Calculated properties

Within r2SCAN+rVV10 shifted to the HSE06 gap, Ba2MgSnTe5 (space group Cmc21) is found to have a static refractive index n(0) of 3.24, an electronic dielectric constant of 10.5, a refractive index at 589 nm of 2.97, an optical birefringence (λ → ∞) of 0.480, a birefringence at 589 nm of 0.411 and an optical absorption edge at 1 μm⁻¹ (direct transitions only) of 0.43 eV. Within r²SCAN, Ca2InN2 (space group C2/m, No. 12) is found to have an elastic stiffness constant C44 of 45.2 GPa, an elastic stiffness constant C55 of 49.1 GPa, an elastic stiffness constant C66 of 44.2 GPa, an elastic stiffness constant C15 of 32.4 GPa, an elastic stiffness constant C25 of 7.5 GPa and an elastic stiffness constant C35 of 12.5 GPa. LaCoInO5 (space group Pbam, No. 55) was studied in r2SCAN+U, where its calculated lowest direct bandgap equals 2.25 eV. Within r2SCAN+rVV10, C9H9NO2 (space group P-1, No. 2) is found to have an elastic stiffness constant C11 of 19.5 GPa, an elastic stiffness constant C12 of 14.3 GPa, an elastic stiffness constant C13 of 9.0 GPa, an elastic stiffness constant C22 of 25.0 GPa, an elastic stiffness constant C23 of 7.4 GPa and an elastic stiffness constant C33 of 25.3 GPa. Within PBEsol+DMFT, MnNi6Zn (space group P4/mmm, No. 123) is found to have a largest screened d-shell local moment in the paramagnetic phase of 3.242 μ_B and a largest instantaneous d-electron local moment of 3.476 μ_B. Within HSE06+SOC, electrons as charge carriers in Ga2P3O9F3 (space group P6_3/m, No. 176) is found to have a maximum PF/τ at room temperature of 3.1 ×10¹⁰ W/(m K² s), a maximum PF/τ at 600 K of 8.4 ×10¹⁰ W/(m K² s) and a maximum PF/τ at 900 K of 15 ×10¹⁰ W/(m K² s). amorphous Hf46Zr35Si19 oxide was studied in r²SCAN (remark: a learned potential made the glass), where its total dielectric constant (electronic + ionic) equals 16.039. Sr3GeO (010) on a trigonal SiO2 (01-11) substrate, lattice match 2 was studied in r2SCAN+rVV10, where its shortest film–substrate distance equals 1.60 angstrom.